{"compound": "Hf1 Se3 Tl2", "space_group": "P2_1/m, no. 11", "system": "at 300 K", "method": "r2SCAN+rVV10", "lattice thermal conductivity [W/m-K]": 0.70, "lattice thermal conductivity κl in the absence of isotopic disorder [W/m-K]": 0.71, "lattice thermal conductivity including grain-boundary scattering (100 nm grains) [W/m-K]": 0.59, "phonon thermal diffusivity [mm²/s]": 0.48, "CV per unit volume [MJ/(m³ K)]": 1.46, "heat-capacity-weighted anharmonic phonon linewidth as a percentage of frequency": 3.7}
{"compound": "CuAuSe2S2", "space_group": "P21/m", "system": "at 300 K", "method": "r2SCAN meta-GGA", "lattice thermal conductivity κL in the a direction [W/m-K]": 2.5, "κph ∥ b [W/m-K]": 5.7, "LTC along the c-axis [W/m-K]": 6.6}
{"compound": "Hg2WO4", "space_group": "C2/c", "system": "at 600 K", "method": "r2SCAN+rVV10", "lattice thermal conductivity κL in the a direction [W/m-K]": 1.2, "κph ∥ b [W/m-K]": 0.61, "LTC along the c-axis [W/m-K]": 1.4}
{"compound": "Ba2 F6 La1", "space_group": "Immm, no. 71", "system": "at 300 K", "method": "r2SCAN meta-GGA", "lattice thermal conductivity κL in the a direction [W/m-K]": 3.0, "κph ∥ b [W/m-K]": 2.9, "LTC along the c-axis [W/m-K]": 3.1}
{"compound": "Ni1 O4 Pt1 Zn1", "space_group": "Imma, no. 74", "system": "at 300 K", "method": "r2SCAN+U", "lattice thermal conductivity κL in the a direction [W/m-K]": 27, "κph ∥ b [W/m-K]": 49, "LTC along the c-axis [W/m-K]": 33}
{"compound": "Cu1 Ni2 O8 P2", "space_group": "P2_1/c, no. 14", "system": "at 300 K", "method": "r2SCAN+U", "lattice thermal conductivity κL in the a direction [W/m-K]": 9.6, "κph ∥ b [W/m-K]": 9.2, "LTC along the c-axis [W/m-K]": 9.5}
{"compound": "B4 Mo1 Tb1", "space_group": "Pbam, no. 55", "system": "at 300 K", "method": "r2SCAN meta-GGA", "lattice thermal conductivity [W/m-K]": 33, "lattice thermal conductivity κl in the absence of isotopic disorder [W/m-K]": 35, "lattice thermal conductivity including grain-boundary scattering (100 nm grains) [W/m-K]": 11, "phonon thermal diffusivity [mm²/s]": 13, "CV per unit volume [MJ/(m³ K)]": 2.56, "heat-capacity-weighted anharmonic phonon linewidth as a percentage of frequency": 0.37}
{"compound": "Ge2 Na2 S6 Zn1", "space_group": "Cc, no. 9", "system": "at 300 K", "method": "r2SCAN meta-GGA", "lattice thermal conductivity κL in the a direction [W/m-K]": 0.59, "κph ∥ b [W/m-K]": 0.76, "LTC along the c-axis [W/m-K]": 0.68}
{"compound": "Cd1 Cs1 Se3 Sm1", "space_group": "Cmcm, no. 63", "system": "at 300 K", "method": "r2SCAN+rVV10", "lattice thermal conductivity κL in the a direction [W/m-K]": 1.9, "κph ∥ b [W/m-K]": 0.57, "LTC along the c-axis [W/m-K]": 1.2}
{"compound": "Fe1 O11 P3 Si1", "space_group": "R-3c, no. 167", "system": "at 600 K", "method": "r2SCAN+U", "lattice thermal conductivity [W/m-K]": 2.3, "lattice thermal conductivity κl in the absence of isotopic disorder [W/m-K]": 2.3, "lattice thermal conductivity including grain-boundary scattering (100 nm grains) [W/m-K]": 2.1, "phonon thermal diffusivity [mm²/s]": 0.81, "CV per unit volume [MJ/(m³ K)]": 2.83, "heat-capacity-weighted anharmonic phonon linewidth as a percentage of frequency": 3.6}
{"compound": "Mn1 O4 S1", "space_group": "Pmn2_1, no. 31", "system": "at 300 K", "method": "r2SCAN+U", "lattice thermal conductivity [W/m-K]": 2.8, "lattice thermal conductivity κl in the absence of isotopic disorder [W/m-K]": 2.8, "lattice thermal conductivity including grain-boundary scattering (100 nm grains) [W/m-K]": 2.3, "phonon thermal diffusivity [mm²/s]": 1.2, "CV per unit volume [MJ/(m³ K)]": 2.37, "heat-capacity-weighted anharmonic phonon linewidth as a percentage of frequency": 2.8}
{"compound": "F2 Mg3 O4 Si1", "space_group": "Pnma, no. 62", "system": "at 300 K", "method": "r2SCAN meta-GGA", "lattice thermal conductivity κL in the a direction [W/m-K]": 8.3, "κph ∥ b [W/m-K]": 9.0, "LTC along the c-axis [W/m-K]": 10}
{"compound": "CeMo6S8", "space_group": "R-3", "system": "at 600 K", "method": "r2SCAN meta-GGA", "remark": "metallic, and in good metals electrons carry most of the heat; the lattice part leaves out scattering by electrons, so may be too high", "lattice thermal conductivity κL in the a direction [W/m-K]": 1.5, "κph ∥ b [W/m-K]": 1.5, "LTC along the c-axis [W/m-K]": 2.1}
{"compound": "Ga2AlSb3", "space_group": "I-4m2", "system": "at 300 K", "method": "r2SCAN+rVV10", "lattice thermal conductivity κL in the a direction [W/m-K]": 40, "κph ∥ b [W/m-K]": 40, "LTC along the c-axis [W/m-K]": 29}
{"compound": "Cu1 Nd2 Rb1 S4", "space_group": "Cmcm, no. 63", "system": "at 300 K", "method": "r2SCAN meta-GGA", "lattice thermal conductivity κL in the a direction [W/m-K]": 3.2, "κph ∥ b [W/m-K]": 1.8, "LTC along the c-axis [W/m-K]": 2.0}
{"compound": "ordered Mg0.75Cd0.25O", "space_group": "Cmmm, no. 65", "system": "at 300 K", "method": "r2SCAN meta-GGA", "lattice thermal conductivity κL in the a direction [W/m-K]": 8.4, "κph ∥ b [W/m-K]": 7.3, "LTC along the c-axis [W/m-K]": 11}